## In2Ga2P3As [Pm], +1.5% biaxial strain in the (001) plane
PBEsol results
elastic strain energy: 4.410 meV/atom
half-trace of the in-plane stress tensor (compression negative): 2.034 GPa

## MnAg3 [P4/mmm, #123], shear strain of +1.2% between the [110] and [001] directions
PET-OMat-S (machine-learned potential) results
elastic strain energy: 0.331 meV/atom
σ_shear: 0.505 GPa